r²SCAN run on Fe5LiS8 in R-3m finished: conventional cell volume (hexagonal axes) = 735.4 Å³, number of formula units Z = 3, volume per atom = 17.51 Å³
CHGNet 0.3.0+D3(BJ) (machine-learned potential) run on MgO6Zn5 in P3m1 finished: unit cell volume = 144.9 Å³, number of atoms in the cell = 12
r2SCAN+rVV10 run on InTe2Y in R-3m finished: unit cell volume (hexagonal axes) = 399.1 Å³, number of formula units Z = 3
r²SCAN run on HgNaP in P63/mmc finished: unit-cell volume (6 atoms) = 138.0 Å³
r2SCAN+rVV10+SOC run on GaSb3Se3Te3 in Pm finished: cell volume V (10 atoms) = 288.4 Å³
GGA-PBEsol run on Ni finished: unit cell volume = 41.52 Å³, number of atoms in the cell = 4, volume per atom = 10.38 Å³
r²SCAN run on Bi2Cu3LaO3Se3 in Pmmn finished: cell volume V (24 atoms) = 422.9 Å³
GGA-PBEsol run on GaLa2Ru2 in C2/c finished: cell volume V (20 atoms) = 422.1 Å³, volume per atom = 21.11 Å³
r²SCAN run on LaPd2Al3 in P6/mmm finished: cell volume = 111.5 Å³, number of formula units Z = 1
r²SCAN run on PuGa4 in Imma finished: unit cell volume = 377.2 Å³, number of formula units Z = 4
EAM (force field) run on A15 AuTa3 finished: volume of the unit cell (Z = 2) = 151.6 Å³, volume per atom = 18.95 Å³
GGA-PBEsol run on ThFe2Si2 in I4/mmm finished: volume of the unit cell = 152.3 Å³, number of formula units Z = 2
vdW-DF run on ScCuTe2 in R-3m finished: unit cell volume (hexagonal axes, Z = 3) = 317.9 Å³, volume per atom = 26.49 Å³
GGA-PBEsol run on Ti6CoAu in I4/mmm finished: cell volume V = 247.6 Å³, number of atoms in the cell = 16
PET-MAD-S 1.6 (machine-learned potential) run on Ta4Ti3W2 in P-3m1 finished: conventional cell volume = 154.7 Å³, number of formula units Z = 1
r²SCAN run on Th7Ni3 in P63mc finished: volume of the unit cell = 518.0 Å³, number of formula units Z = 2, volume per atom = 25.90 Å³
SevenNet-0+D3(BJ) (machine-learned potential) run on Bi2O7Si2 in C2/m finished: unit-cell volume (22 atoms) = 307.0 Å³
GGA-PBEsol run on PbHg3ZnS5 in R3m finished: cell volume (hexagonal axes, Z = 3) = 766.5 Å³, volume per atom = 25.55 Å³
r²SCAN run on CuAu-ordered AlGaN2 in P-4m2 finished: unit cell volume = 44.27 Å³, number of formula units Z = 1, volume per atom = 11.07 Å³
MACE-MPA-0+D3(BJ) (machine-learned potential) run on AgAuS in Ima2 finished: unit cell volume (24 atoms) = 532.6 Å³
WC run on In5N4P in R3m finished: unit cell volume (hexagonal axes, Z = 3) = 527.6 Å³, volume per atom = 17.59 Å³
r2SCAN+U run on CaMn(SeO4)2 in R-3 finished: unit cell volume (hexagonal axes, 36 atoms) = 453.6 Å³
r²SCAN run on CoFe5GeMn in P2/m finished: volume of the conventional unit cell = 190.3 Å³, number of atoms in the cell = 16
r²SCAN run on MgCd in Pmma finished: cell volume V (4 atoms) = 83.52 Å³
GGA-PBEsol run on CRhTi2 in R-3m finished: unit cell volume (hexagonal axes, 12 atoms) = 148.8 Å³
SevenNet-l3i5 (machine-learned potential) run on AgCu2Ni3O6 in C2/m finished: unit cell volume (Z = 2) = 252.0 Å³
GGA-PBEsol run on ZrPt2Ga in P63/mmc finished: conventional cell volume = 135.4 Å³, number of formula units Z = 2
HSE06 run on CoMo2Ru7 in P3m1 (remark: doubtful) finished: unit cell volume (Z = 1) = 136.0 Å³
r²SCAN run on La2Rh3Ga9 in C2/c finished: unit cell volume (56 atoms) = 977.8 Å³
GGA-PBEsol run on ordered LiGeAs0.5P0.5 in Pm finished: unit-cell volume (6 atoms) = 113.1 Å³, volume per atom = 18.85 Å³
GGA-PBEsol run on Ru3PtPdNi in Pmm2 finished: conventional cell volume = 80.34 Å³, number of formula units Z = 1, volume per atom = 13.39 Å³
r2SCAN+rVV10 run on ClGaO in Pmmn finished: unit cell volume (6 atoms) = 95.16 Å³